Simulation summary

Calculations on TaW4Si9P (No. 107) with r²SCAN yield a unit cell volume (Z = 2) of 407.4 Å³ and a volume per atom of 13.58 Å³.
With PET-OMAD-S (machine-learned potential), we obtain for Ge3Sn (P-4m2) a conventional cell volume of 204.8 Å³ and a number of formula units Z of 2.
With PBE, we obtain for Ta2NbCN2 (P3m1) a volume of the unit cell of 66.63 Å³ and a number of formula units Z of 1.
With r²SCAN, we obtain for Mo2Ga (No. 164) a unit cell volume (3 atoms) of 45.93 Å³ and a volume per atom of 15.31 Å³.
With r²SCAN, we obtain for LiMgTlO3 (No. 44) a volume of the conventional unit cell (Z = 2) of 133.4 Å³ and a volume per atom of 11.12 Å³.
Calculations on Cs2Cd2Cl3I3 (No. 115) with PBE yield a conventional cell volume of 373.8 Å³ and a number of atoms in the cell of 10.
Calculations on orthorhombic Mn2B (Fddd) with r²SCAN yield a unit cell volume (Z = 16) of 439.7 Å³.
With SevenNet-l3i5 (machine-learned potential), we obtain for HfTi2N3 (No. 10) a volume of the unit cell (Z = 2) of 124.5 Å³ and a volume per atom of 10.38 Å³.